Calculated properties

According to HSE06+SOC, n-type carriers in P2TeSe6 (R3, #146) has a max. power factor/τ (T = 300 K) of 8.9 ×10¹⁰ W/(m K² s), a max. power factor/τ (T = 600 K) of 14 ×10¹⁰ W/(m K² s) and a max. power factor/τ (T = 900 K) of 17 ×10¹⁰ W/(m K² s).

According to r2SCAN+SOC, n-type carriers in MgBe2As2 (P-3m1, #164) (remark: The undoped crystal's own electrons and holes change the coefficient by 10 μV/K or more up to 10¹⁸ per cm³ at 900 K, and the second set's often at heavier doping and lower temperature too. Those values hang on the gap, and on giving electrons and holes the same relaxation time. r2SCAN usually makes a gap too narrow. HSE06 gives these bands a gap of 0.84 eV) has a max. power factor/τ (T = 300 K) of 4.8 ×10¹⁰ W/(m K² s), a max. power factor/τ (T = 600 K) of 14 ×10¹⁰ W/(m K² s) and a max. power factor/τ (T = 900 K) of 37 ×10¹⁰ W/(m K² s).

According to HSE06+SOC, holes in 1T-ZrS2 has a max. power factor/τ (T = 300 K) of 11 ×10¹⁰ W/(m K² s), a max. power factor/τ (T = 600 K) of 24 ×10¹⁰ W/(m K² s) and a max. power factor/τ (T = 900 K) of 52 ×10¹⁰ W/(m K² s).

At the HSE06+SOC level, n-type carriers in Sb2Se2S (R-3m, #166) shows a (PF/τ)_max (300 K, abs(S) ≥ 100 μV/K) of 1.3 ×10¹⁰ W/(m K² s) and a (PF/τ)_max (600 K, abs(S) ≥ 100 μV/K) of 5.6 ×10¹⁰ W/(m K² s).

According to r2SCAN+SOC, n-type carriers in Ba8SrB6N12 (Pm-3m, #221) has a max. power factor/τ (T = 300 K) of 11 ×10¹⁰ W/(m K² s), a max. power factor/τ (T = 600 K) of 30 ×10¹⁰ W/(m K² s) and a max. power factor/τ (T = 900 K) of 52 ×10¹⁰ W/(m K² s).

At the HSE06+SOC level, holes in Ba2CaWO6 (I4/m) shows a max. power factor/τ (T = 300 K) of 33 ×10¹⁰ W/(m K² s), a max. power factor/τ (T = 600 K) of 48 ×10¹⁰ W/(m K² s) and a max. power factor/τ (T = 900 K) of 53 ×10¹⁰ W/(m K² s).

According to r2SCAN+SOC, n-type carriers in Hf2(CN2)N2 (P-3m1, #164) has a max. power factor/τ (T = 300 K) of 12 ×10¹⁰ W/(m K² s), a max. power factor/τ (T = 600 K) of 28 ×10¹⁰ W/(m K² s) and a max. power factor/τ (T = 900 K) of 43 ×10¹⁰ W/(m K² s).

According to HSE, n-type carriers in NaPrTiO4 (P4/nmm, #129) has a max. power factor/τ (T = 300 K) of 8.9 ×10¹⁰ W/(m K² s), a max. power factor/τ (T = 600 K) of 17 ×10¹⁰ W/(m K² s) and a max. power factor/τ (T = 900 K) of 25 ×10¹⁰ W/(m K² s).

According to HSE06+SOC, holes in Li2UO4 (Pnma, #62) (remark: The holes are so heavy that they may hop rather than move in bands, which the calculation assumes) has a max. power factor/τ (T = 300 K) of 11 ×10¹⁰ W/(m K² s), a max. power factor/τ (T = 600 K) of 15 ×10¹⁰ W/(m K² s) and a max. power factor/τ (T = 900 K) of 16 ×10¹⁰ W/(m K² s).

At the r2SCAN+SOC level, holes in ZrGeTe4 (Cmc21, #36) (remark: The undoped crystal's own electrons and holes change the coefficient by 10 μV/K or more up to 10¹⁹ per cm³ at 600 K and up to 10¹⁹ at 900 K, and the second set's often at heavier doping and lower temperature too. Those values, of which some even have their sign reversed, hang on the gap, and on giving electrons and holes the same relaxation time. r2SCAN usually makes a gap too narrow. HSE06 gives these bands a gap of 0.62 eV) shows a (PF/τ)_max (300 K, abs(S) ≥ 100 μV/K) of 2.5 ×10¹⁰ W/(m K² s).

According to r2SCAN+SOC, holes in Sr6N2Te3 (I4/mmm, #139) (remark: The undoped crystal's own electrons and holes change the coefficient by 10 μV/K or more up to 10¹⁸ per cm³ at 900 K, and the second set's often at heavier doping and lower temperature too. Those values hang on the gap, and on giving electrons and holes the same relaxation time. r2SCAN usually makes a gap too narrow. HSE06 gives these bands a gap of 1.59 eV) has a max. power factor/τ (T = 300 K) of 14 ×10¹⁰ W/(m K² s), a max. power factor/τ (T = 600 K) of 29 ×10¹⁰ W/(m K² s) and a max. power factor/τ (T = 900 K) of 42 ×10¹⁰ W/(m K² s).

According to r2SCAN+SOC, electrons in AgGeSiP3 (Cm) (remark: The undoped crystal's own electrons and holes change the coefficient by 10 μV/K or more up to 10²⁰ per cm³ at 300 K, up to 10²⁰ at 600 K and up to 10²⁰ at 900 K, and the second set's often at heavier doping and lower temperature too. Those values hang on the overlap, and on giving electrons and holes the same relaxation time. r2SCAN can close a real gap. HSE06 gives these bands a gap of 0.31 eV) has a (PF/τ)_max (600 K, abs(S) ≥ 100 μV/K) of 48 ×10¹⁰ W/(m K² s).

At the HSE06+SOC level, n-type carriers in Ba3SiO (Imma, #74) shows a (PF/τ)_max (300 K, abs(S) ≥ 100 μV/K) of 4.5 ×10¹⁰ W/(m K² s) and a (PF/τ)_max (900 K, abs(S) ≥ 100 μV/K) of 29 ×10¹⁰ W/(m K² s).

At the HSE06+SOC level, n-type carriers in chalcopyrite MgGeAs2 shows a (PF/τ)_max (300 K, abs(S) ≥ 100 μV/K) of 1.3 ×10¹⁰ W/(m K² s).

According to r2SCAN+SOC, holes in AlTa3(PO4)6 (R3, #146) (remark: The holes are so heavy that they may hop rather than move in bands, which the calculation assumes) has a max. power factor/τ (T = 300 K) of 5.1 ×10¹⁰ W/(m K² s), a max. power factor/τ (T = 600 K) of 5.9 ×10¹⁰ W/(m K² s) and a max. power factor/τ (T = 900 K) of 5.3 ×10¹⁰ W/(m K² s).

At the r2SCAN+SOC level, electrons in Sr2CaBN3 (P4/mmm) shows a max. power factor/τ (T = 300 K) of 2.6 ×10¹⁰ W/(m K² s), a max. power factor/τ (T = 600 K) of 15 ×10¹⁰ W/(m K² s) and a max. power factor/τ (T = 900 K) of 45 ×10¹⁰ W/(m K² s).

At the r2SCAN+SOC level, holes in NaZn(CO3)(OH) (Pc, #7) shows a max. power factor/τ (T = 600 K) of 33 ×10¹⁰ W/(m K² s) and a max. power factor/τ (T = 900 K) of 37 ×10¹⁰ W/(m K² s).

According to r2SCAN+SOC, n-type carriers in tetradymite (Bi2Te2S) (R-3m, #166) (remark: The undoped crystal's own electrons and holes change the coefficient by 10 μV/K or more up to 10¹⁸ per cm³ at 300 K, up to 10¹⁹ at 600 K and up to 10¹⁹ at 900 K, and the second set's often at heavier doping and lower temperature too. Those values hang on the gap, and on giving electrons and holes the same relaxation time. r2SCAN usually makes a gap too narrow. HSE06 gives these bands a gap of 0.18 eV) has a (PF/τ)_max (600 K, abs(S) ≥ 100 μV/K) of 7.6 ×10¹⁰ W/(m K² s) and a (PF/τ)_max (900 K, abs(S) ≥ 100 μV/K) of 13 ×10¹⁰ W/(m K² s).

According to HSE06+SOC, n-type carriers in ordered Mg0.5Zn0.5Se (Pmn21, #31) has a max. power factor/τ (T = 300 K) of 1.7 ×10¹⁰ W/(m K² s), a max. power factor/τ (T = 600 K) of 4.6 ×10¹⁰ W/(m K² s) and a max. power factor/τ (T = 900 K) of 8.3 ×10¹⁰ W/(m K² s).

According to r2SCAN+SOC, n-type carriers in Sr2Ta2O7 (Cmcm, #63) has a max. power factor/τ (T = 300 K) of 4.3 ×10¹⁰ W/(m K² s), a max. power factor/τ (T = 600 K) of 9.0 ×10¹⁰ W/(m K² s) and a max. power factor/τ (T = 900 K) of 18 ×10¹⁰ W/(m K² s).

At the HSE06+SOC level, n-type carriers in ZrIrBi (F-43m, #216) shows a (PF/τ)_max (900 K, abs(S) ≥ 100 μV/K) of 7.2 ×10¹⁰ W/(m K² s).

According to HSE06+SOC, holes in BaSr2As2 (P-3m1, #164) has a max. power factor/τ (T = 300 K) of 25 ×10¹⁰ W/(m K² s), a max. power factor/τ (T = 600 K) of 33 ×10¹⁰ W/(m K² s) and a max. power factor/τ (T = 900 K) of 34 ×10¹⁰ W/(m K² s).

At the HSE06+SOC level, holes in SrBiCuSe3 (P21/m) shows a max. power factor/τ (T = 300 K) of 13 ×10¹⁰ W/(m K² s), a max. power factor/τ (T = 600 K) of 17 ×10¹⁰ W/(m K² s) and a max. power factor/τ (T = 900 K) of 19 ×10¹⁰ W/(m K² s).

According to HSE06+SOC, n-type carriers in ordered GaSb0.5P0.5 (I-42d, #122) has a (PF/τ)_max (300 K, abs(S) ≥ 100 μV/K) of 23 ×10¹⁰ W/(m K² s).

At the r2SCAN+SOC level, n-type carriers in rhombohedral KNbO3 (R3m, #160) shows a max. power factor/τ (T = 300 K) of 21 ×10¹⁰ W/(m K² s), a max. power factor/τ (T = 600 K) of 60 ×10¹⁰ W/(m K² s) and a max. power factor/τ (T = 900 K) of 96 ×10¹⁰ W/(m K² s).

At the r2SCAN+SOC level, holes in CaSnV2O8 (C2/m) shows a max. power factor/τ (T = 300 K) of 8.3 ×10¹⁰ W/(m K² s), a max. power factor/τ (T = 600 K) of 22 ×10¹⁰ W/(m K² s) and a max. power factor/τ (T = 900 K) of 31 ×10¹⁰ W/(m K² s).

According to r2SCAN+SOC, holes in ordered BaZr0.5Ti0.5O3 (Fm-3m, #225) has a max. power factor/τ (T = 300 K) of 36 ×10¹⁰ W/(m K² s), a max. power factor/τ (T = 600 K) of 67 ×10¹⁰ W/(m K² s) and a max. power factor/τ (T = 900 K) of 83 ×10¹⁰ W/(m K² s).

At the HSE06+SOC level, n-type carriers in Cu2ZnSnS4 (P-42m, #111) shows a (PF/τ)_max (300 K, abs(S) ≥ 100 μV/K) of 3.3 ×10¹⁰ W/(m K² s).

At the r2SCAN+SOC level, n-type carriers in TeO2 (C2/c, #15) shows a (PF/τ)_max (300 K, abs(S) ≥ 100 μV/K) of 7.6 ×10¹⁰ W/(m K² s) and a (PF/τ)_max (600 K, abs(S) ≥ 100 μV/K) of 28 ×10¹⁰ W/(m K² s).

According to HSE06+SOC, n-type carriers in SrLaAuS3 (Cmcm, #63) has a max. power factor/τ (T = 300 K) of 6.3 ×10¹⁰ W/(m K² s), a max. power factor/τ (T = 600 K) of 18 ×10¹⁰ W/(m K² s) and a max. power factor/τ (T = 900 K) of 31 ×10¹⁰ W/(m K² s).

At the HSE06+SOC level, holes in BaAl2P2 (P21/c) shows a max. power factor/τ (T = 600 K) of 19 ×10¹⁰ W/(m K² s) and a max. power factor/τ (T = 900 K) of 26 ×10¹⁰ W/(m K² s).

According to HSE06+SOC, holes in GaAlSb2 (R3m) has a max. power factor/τ (T = 300 K) of 4.7 ×10¹⁰ W/(m K² s), a max. power factor/τ (T = 600 K) of 15 ×10¹⁰ W/(m K² s) and a max. power factor/τ (T = 900 K) of 31 ×10¹⁰ W/(m K² s).